DFT results

Task: estimate the PBEsol result for delafossite CuGaO2 [R-3m] (+1% isotropic strain within the (10-10) plane).
Answer: lowest zone-center optical phonon frequency (negative if imaginary) 130.1 cm⁻¹

Q: What does r2SCAN give for La3YCu2 [Pmc21]?
A: The V_zz(Y) is -2.67 ×10²¹ V/m² and the asymmetry parameter of the electric field gradient at Y is 0.13.

Task: estimate the r2SCAN+rVV10 result for orthorhombic HgO (calculated at 300 K).
Answer: frequency below which phonons contribute 50% of κ_L 61 cm⁻¹ and frequency below which phonons contribute 90% of κ_L 219 cm⁻¹

Q: What does r2SCAN with HSE06 band edges give for magnesium on the zirconium site (Mg_Zr) in Mg6O8Zr [Fm-3m] (defect formation energy minimized over growth conditions) (remark: further charges may be stable; The perfect crystal gains by a distortion that a defect or a carrier set off in another calculation, so it is probably unstable at 0 K, and these numbers are for the undistorted form)?
A: The defect formation energy at the valence band maximum (q = -1) is 3.00 eV and the defect formation energy at the valence band maximum (q = -2) is 5.32 eV.

Task: estimate the r2SCAN result for Sr2AuSn [P4/mmm].
Answer: Sr 4d partial density of states at the Fermi level per eV per Sr atom 0.33, Au 5d partial density of states at the Fermi level per eV per Au atom 0.044, Sn 5s partial density of states at the Fermi level per eV per Sn atom 0.037 and Sn 5p partial density of states at the Fermi level per eV per Sn atom 0.78

Q: What does r2SCAN+rVV10 with HSE06 band edges give for a monoclinic tantalum pentoxide (100)/tetragonal magnesium fluoride (110) junction?
A: The VBO (film − the substrate) is 2.28 eV and the CBO (film − the substrate) is -2.67 eV.

Task: estimate the r2SCAN result for IrMn4Nb [F-43m].
Answer: NN Mn–Mn separation 2.41 Å, nearest-neighbour Mn–Ir distance 2.86 Å and nearest-neighbour Nb–Mn distance 2.87 Å

Task: estimate the r2SCAN result for Cs3KH4 [Pm-3m].
Answer: mean atomic volume 30.6 A^3/atom

Q: What does r2SCAN+rVV10 give for BaSn6Te8 [P-3]?
A: The nearest-neighbour Sn–Te distance is 2.96 Å and the nearest-neighbour Ba–Te distance is 3.56 Å.

Q: What does r2SCAN give for GaNb14W [P4/mmm]?
A: The real dielectric function ε_1(633 nm) is -11 and the imaginary relative permittivity (2nk) at 633 nm is 23.

Q: What does MS2 give for Cs2HgSe2 [Pbam]?
A: The ΔE_f is -0.95 eV atom⁻¹.

Task: estimate the r2SCAN result for Ag2AlSbS4 [P1] (remark: signs depend on the cell's orientation).
Answer: piezoelectric stress constant (e31) -0.11 C/m2, piezoelectric stress constant (e32) -0.50 C/m2, piezoelectric stress constant (e33) -0.36 C/m2, piezoelectric stress constant (e34) -0.43 C/m2, piezoelectric stress constant (e35) -0.52 C/m2 and piezoelectric stress constant (e36) -0.17 C/m2

Task: estimate the r2SCAN+rVV10 result for Sn2TaS2 [P63/mmc].
Answer: unscreened intraband plasma energy 4.43 eV, smallest principal value of unscreened ħω_p 0.71 eV, lowest bulk plasmon energy 11.14 eV, LSPR quality factor −ε′/ε″ (λ = 633 nm) 0.39 and solar absorptance of an opaque sample 38 %

Task: estimate the PET-OMat-S (machine-learned potential) result for La2Ir2Au [Immm].
Answer: mean atomic volume 23.0 A^3/atom

Task: estimate the r2SCAN result for CsN2Ta [I-42d].
Answer: lowest zone-center optical phonon frequency (negative if imaginary) 14.09 cm⁻¹

Task: estimate the r2SCAN result for HfPd8Ga2 [C2/m].
Answer: Bader partial charge averaged over Hf sites 1.87 e, Bader partial charge averaged over Pd sites -0.40 e and Bader partial charge averaged over Ga sites 0.66 e

Q: What does r2SCAN give for TaMo5 [Cmmm]?
A: The longest Mo–X distance (X = first-shell neighbor) is 2.762 Å.

Q: What does r2SCAN give for gold incorporated on the palladium sublattice (Au_Pd) in BaCuGa2Pd [Cmme] (1/6 substitution)?
A: The DOS within ~0.4 eV of E_F is 0.496 states/eV per atom.

Q: What does r2SCAN give for BaO12Sr3Ti4 [P4/mmm]?
A: The electron DOS effective mass is 2.3 m₀, the effective density of states at the conduction band edge at 300 K is 8.5e+19 per cm³, the E_CB2 − E_CB1 is 0.00 eV, the hole effective mass is 2.0 m₀, the valence band DOS mass is 5.1 m₀ and the effective density of states for holes at T = 300 K is 2.9e+20 per cm³.

Task: estimate the SCAN+rVV10 result for Au2HgS3SiTe [Cm] (+2.25% isotropic strain within the (001) plane).
Answer: ΔE vs. the undeformed cell 1.718 meV atom⁻¹ and ⟨σ_∥⟩ (tension positive) 0.334 GPa

Q: What does r2SCAN+U give for Ag3CuRh2O6 [C2/m]?
A: The plasma frequency is 1.09 eV, the v_F,rms is 1.78 ×10⁵ m/s, the product of resistivity and mean free path is 77.1 ×10⁻¹⁶ Ω m², the min. plasma freq. is 0.86 eV, the plasma frequency along the direction where it is highest is 1.20 eV and the product of bulk resistivity and mean free path (ρ_0λ) along the optimal axis is 63.4 ×10⁻¹⁶ Ω m².

Task: estimate the r2SCAN result for Nb3Pd2 [I4/mmm].
Answer: reflectance at 450 nm 56 %, reflectance at 550 nm 61 %, reflectance at 633 nm 65 % and reflectance at 650 nm 67 %

Task: estimate the r2SCAN result for the (101) face of Au4Mn [I4/m] (top layer Au, then Au and Mn).
Answer: electron work function 4.82 eV

Task: estimate the r2SCAN+rVV10 result for a film of chalcopyrite-type CuPN2(100) on antifluorite potassium sulfide (111).
Answer: shortest distance across the interface 2.09 Å and interface dipole 3.13 eV

Q: What does HSE06 give for Bi2O2Se [I4/mmm]?
A: The computed band gap is 1.15 eV.

Task: estimate the r2SCAN result for LaMg2N4Nb [Pmn21] (calculated at 300 K).
Answer: lattice thermal conductivity κ_L of an individual 100 nm crystallite along the a axis 6.0 W/(m·K), single-grain lattice thermal conductivity κ_l (b axis, 100 nm grain) 2.8 W/(m·K) and intragranular κ_lat along the c axis (grain size 100 nm) 4.6 W/(m·K)

Task: estimate the r2SCAN+U shifted to the HSE06 gap result for C2Fe2LiNa5O14P2 [Pm].
Answer: index of refraction along b at a wavelength of 589 nm 1.57, refractive index along the a axis at 589 nm 1.63 and c-axis refractive index at 589 nm 1.65

Task: estimate the r2SCAN result for ZnC4H4Se3S [P1].
Answer: ε_s 4.9

Task: estimate the r2SCAN+rVV10 result for CuInSTe [I212121].
Answer: modulus of elasticity in shear 23 GPa and Young's modulus 61 GPa

Q: What does r2SCAN+U give for the (0001) face of BaCo2O8P2 [R-3] (top layer Co, then 3 O)?
A: The outward shift δz of outer Co atoms with respect to mid-slab is -0.66 Å.

Task: estimate the r2SCAN result for SrNiP [P213].
Answer: unscreened intraband plasma energy 1.43 eV, lowest bulk plasmon energy 14.23 eV, LSPR quality factor −ε′/ε″ (λ = 633 nm) 0.07, solar absorptance of an opaque sample 54 %, fraction of daylight transmitted by a 10-nm-thick film 37 % and ⟨ε_2^inter⟩ (800–2500 nm) 24

Task: estimate the PBEsol result for Au4PdY [F-43m].
Answer: DOS within ~0.2 eV of E_F 0.529 states/eV per atom